Computed values

With r2SCAN with HSE06 band edges, we obtain for Ti vacancy in Y4Ti3GeO14 (R-3m) a number of singly occupied orbitals in the +4 charge state of 0.00, a number of singly occupied orbitals in the +3 charge state of 1, a number of singly occupied orbitals in the +2 charge state of 0.00, a number of singly occupied orbitals in the +1 charge state of 1, a number of singly occupied orbitals in the 0 charge state of 0.00 and a number of singly occupied orbitals in the -4 charge state of 0.00.
Calculations on interstitial Sc in Sc2TeSe2 (Immm) with r2SCAN+rVV10 with HSE06 band edges (remark: further charges may be stable) yield a number of singly occupied orbitals in the +3 charge state of 0.00 and a number of singly occupied orbitals in the +2 charge state of 1.
With r2SCAN+rVV10 with HSE06 band edges, we obtain for the point defect V_S in Sc2TeS2 (Immm) (remark: further charges may be stable) a number of singly occupied orbitals in the +2 charge state of 0.00, a number of singly occupied orbitals in the +1 charge state of 1 and a number of singly occupied orbitals in the 0 charge state of 0.00.
Calculations on interstitial O in Nb9O21(PO4) (I-4) with r2SCAN with HSE06 band edges (remark: By its imaginary polar vibration the perfect crystal would distort at 0 K, and these numbers are for the undistorted form) yield a number of singly occupied orbitals in the +2 charge state of 0.00, a number of singly occupied orbitals in the +1 charge state of 1, a number of singly occupied orbitals in the 0 charge state of 0.00 and a number of singly occupied orbitals in the -2 charge state of 0.00.
With r2SCAN with HSE06 band edges, we obtain for the point defect V_O in Nb2SrO4 (Pbcm) (crystallographic site 4d, (x, y, z) = (0.49, 0.65, 0.25)) a number of singly occupied orbitals in the 0 charge state of 0.00, a number of singly occupied orbitals in the -1 charge state of 1 and a number of singly occupied orbitals in the -2 charge state of 0.00.
With r2SCAN with HSE06 band edges, we obtain for the point defect P_i in pseudocubic Si3P4 (P-43m) (remark: further charges may be stable) a number of singly occupied orbitals in the +3 charge state of 0.00, a number of singly occupied orbitals in the +2 charge state of 1, a number of singly occupied orbitals in the +1 charge state of 0.00 and a number of singly occupied orbitals in the -1 charge state of 0.00.
Calculations on the point defect Ag_K in β-potassium carbonate (Wyckoff 4e, x = 0, y = 0.33, z = 0.25) with r2SCAN with HSE06 band edges yield a number of singly occupied orbitals in the +1 charge state of 1, a number of singly occupied orbitals in the 0 charge state of 0.00 and a number of singly occupied orbitals in the -2 charge state of 0.00.
Calculations on Si vacancy in BeAl2SiN4 (I-42m) with r2SCAN with HSE06 band edges yield a number of singly occupied orbitals in the +4 charge state of 0.00, a number of singly occupied orbitals in the +3 charge state of 1, a number of singly occupied orbitals in the +2 charge state of 0.00, a number of singly occupied orbitals in the 0 charge state of 0.00, a number of singly occupied orbitals in the -1 charge state of 3 and a number of singly occupied orbitals in the -2 charge state of 2.
Calculations on the point defect N_Se in Zn4SeS3 (P-43m) with r2SCAN with HSE06 band edges (remark: further charges may be stable) yield a number of singly occupied orbitals in the 0 charge state of 1 and a number of singly occupied orbitals in the -1 charge state of 0.00.
Calculations on the point defect V_Zn in ZnMg3Te4 (P-43m) with r2SCAN+rVV10 with HSE06 band edges yield a number of singly occupied orbitals in the -1 charge state of 1 and a number of singly occupied orbitals in the -2 charge state of 0.00.
With r2SCAN+rVV10 with HSE06 band edges, we obtain for the point defect F_Se in SiSeS (P21/c) a number of singly occupied orbitals in the +1 charge state of 0.00, a number of singly occupied orbitals in the 0 charge state of 1 and a number of singly occupied orbitals in the -1 charge state of 0.00.
Calculations on the point defect F_Se in TaCu2AgSe4 (P-42m) with r2SCAN+rVV10 with HSE06 band edges yield a number of singly occupied orbitals in the +1 charge state of 0.00, a number of singly occupied orbitals in the 0 charge state of 1 and a number of singly occupied orbitals in the -1 charge state of 0.00.
Calculations on the point defect Ta_i in GeTa2O6 (Cc) with r2SCAN with HSE06 band edges (remark: further charges may be stable) yield a number of singly occupied orbitals in the +5 charge state of 0.00, a number of singly occupied orbitals in the +3 charge state of 0.00, a number of singly occupied orbitals in the +2 charge state of 1 and a number of singly occupied orbitals in the +1 charge state of 0.00.
Calculations on the point defect V_Ga in GaZn2O2N (Cmc21) with r2SCAN with HSE06 band edges yield a number of singly occupied orbitals in the +3 charge state of 0.00, a number of singly occupied orbitals in the +1 charge state of 0.00 and a number of singly occupied orbitals in the -1 charge state of 2.
Calculations on the point defect v_Na in VNaO2F2 (P21) with r2SCAN with HSE06 band edges yield a number of singly occupied orbitals in the 0 charge state of 1 and a number of singly occupied orbitals in the -1 charge state of 0.00.
Calculations on Ta vacancy in Bi7Ta3O18 (P1) (site 1a at 0.83 0.65 0.79) with r2SCAN with HSE06 band edges (remark: further charges may be stable) yield a number of singly occupied orbitals in the +2 charge state of 1, a number of singly occupied orbitals in the +1 charge state of 2, a number of singly occupied orbitals in the -1 charge state of 0.00, a number of singly occupied orbitals in the -3 charge state of 0.00 and a number of singly occupied orbitals in the -5 charge state of 0.00.
Calculations on the point defect Ca_Li in rock salt lithium hydride with r2SCAN with HSE06 band edges (remark: further charges may be stable) yield a number of singly occupied orbitals in the +1 charge state of 0.00 and a number of singly occupied orbitals in the 0 charge state of 1.
With r2SCAN with HSE06 band edges, we obtain for the point defect Mn_Ta in titanite-type TaAlCaO5 a number of singly occupied orbitals in the -1 charge state of 3, a number of singly occupied orbitals in the -2 charge state of 4 and a number of singly occupied orbitals in the -3 charge state of 5.
With r2SCAN with HSE06 band edges, we obtain for the point defect Nb_Zr in PZT 20/80 (Pb5ZrTi4O15) (Cmm2) (remark: further charges may be stable) a number of singly occupied orbitals in the +1 charge state of 0.00 and a number of singly occupied orbitals in the 0 charge state of 1.
Calculations on the point defect N_S in CdMg2SeS2 (Cmc21) with r2SCAN+rVV10 with HSE06 band edges yield a number of singly occupied orbitals in the +2 charge state of 1, a number of singly occupied orbitals in the +1 charge state of 0.00, a number of singly occupied orbitals in the 0 charge state of 1 and a number of singly occupied orbitals in the -1 charge state of 0.00.
With r2SCAN+rVV10 with HSE06 band edges, we obtain for vanadium incorporated on the Zn sublattice in Zn2CdTe3 (Cc) (Wyck. 4a, frac. coords. 0.0 0.25 0.5) a number of singly occupied orbitals in the +1 charge state of 2 and a number of singly occupied orbitals in the 0 charge state of 3.
With r2SCAN with HSE06 band edges, we obtain for the point defect Hf_Nb in potassium triniobate (KNb3O8) (Cmcm) (4c lattice site at (0, 0.76, 0.25) in reduced coordinates) a number of singly occupied orbitals in the +2 charge state of 1, a number of singly occupied orbitals in the +1 charge state of 0.00, a number of singly occupied orbitals in the 0 charge state of 1 and a number of singly occupied orbitals in the -1 charge state of 0.00.
Calculations on the point defect H_i in VZnAgO4 (I-4) with r2SCAN with HSE06 band edges yield a number of singly occupied orbitals in the +1 charge state of 0.00, a number of singly occupied orbitals in the 0 charge state of 1 and a number of singly occupied orbitals in the -1 charge state of 0.00.
With r2SCAN+rVV10 with HSE06 band edges, we obtain for Hg vacancy in MgHgZn2Se4 (I-42m) (remark: further charges may be stable) a number of singly occupied orbitals in the +2 charge state of 0.00, a number of singly occupied orbitals in the -1 charge state of 1 and a number of singly occupied orbitals in the -2 charge state of 0.00.
With r2SCAN with HSE06 band edges, we obtain for the point defect N_O in YAB (YAB) (Wyckoff 9e, x = 0.41, y = 0, z = 0.5) (remark: further charges may be stable) a number of singly occupied orbitals in the 0 charge state of 1 and a number of singly occupied orbitals in the -1 charge state of 0.00.
With r2SCAN with HSE06 band edges, we obtain for H on Ge's site in diamond-cubic Ge (Fd-3m) (remark: further charges may be stable) a number of singly occupied orbitals in the 0 charge state of 1, a number of singly occupied orbitals in the -1 charge state of 0.00, a number of singly occupied orbitals in the -2 charge state of 1 and a number of singly occupied orbitals in the -3 charge state of 0.00.
With r2SCAN+rVV10 with HSE06 band edges, we obtain for N on S's site in Rb2S2 (P-62m) (site 2e at 0 0 0.32) a number of singly occupied orbitals in the +1 charge state of 2 and a number of singly occupied orbitals in the 0 charge state of 1.
Calculations on the point defect N_O in double perovskite ScBa2SbO6 with r2SCAN with HSE06 band edges yield a number of singly occupied orbitals in the +1 charge state of 2, a number of singly occupied orbitals in the 0 charge state of 1 and a number of singly occupied orbitals in the -1 charge state of 0.00.
Calculations on the point defect Mg_Ga in calcium selenogallate (CaGa2Se4) (Fddd) (Wyck. 32h, x/a = 0.08, y/b = 0.3, z/c = 0.25) with r2SCAN with HSE06 band edges (remark: further charges may be stable) yield a number of singly occupied orbitals in the 0 charge state of 1 and a number of singly occupied orbitals in the -1 charge state of 0.00.
Calculations on the point defect O_i in ScInB2O6 (R-3) with r2SCAN with HSE06 band edges yield a number of singly occupied orbitals in the +2 charge state of 0.00, a number of singly occupied orbitals in the +1 charge state of 1, a number of singly occupied orbitals in the 0 charge state of 0.00 and a number of singly occupied orbitals in the -2 charge state of 0.00.
Calculations on the point defect Ta_W in I-copper tungsten sulfide with r2SCAN+rVV10 with HSE06 band edges (remark: further charges may be stable) yield a number of singly occupied orbitals in the 0 charge state of 1 and a number of singly occupied orbitals in the -1 charge state of 0.00.
With r2SCAN with HSE06 band edges, we obtain for the point defect Ni_Zr in Zr3SiO8 (I-42m) (crystallographic site 4d, (x, y, z) = (0, 0.5, 0.25)) a number of singly occupied orbitals in the +2 charge state of 2, a number of singly occupied orbitals in the +1 charge state of 1, a number of singly occupied orbitals in the 0 charge state of 0.00, a number of singly occupied orbitals in the -1 charge state of 3, a number of singly occupied orbitals in the -2 charge state of 2 and a number of singly occupied orbitals in the -3 charge state of 1.